With r2SCAN meta-GGA, we obtain for Ba₄LaO₃₀Ta₁₀ (space group Imm2, no. 44) a calculated band gap of 0.00 eV. Calculations on K2CdZnF6 (space group Fm-3m) with HSE06 hybrid DFT yield a calculated band gap of 5.49 eV. Calculations on AuCuIn₄ (space group P4/mmm, no. 123) with r²SCAN+D3(BJ) yield a calculated band gap of 0.00 eV. With HSE06 hybrid DFT, we obtain for F₅KLiPd (space group C2/c, no. 15) a calculated band gap of 2.55 eV. With HSE06 hybrid DFT, we obtain for Ga₁₂Y (space group Fm3̄m, no. 225) a calculated band gap of 0.00 eV. Calculations on InMn (space group P6/mmm, no. 191) (under uniaxial strain of +2% in the [112̄0] direction) with DFT (PBEsol) yield a calculated band gap of 0.00 eV. With r2SCAN meta-GGA, we obtain for NaLiNb2S4 (space group P-3m1) a calculated band gap of 0.79 eV. Calculations on MoP₂Ti (space group P6₃/mmc, no. 194) with r2SCAN meta-GGA yield a calculated band gap of 0.00 eV.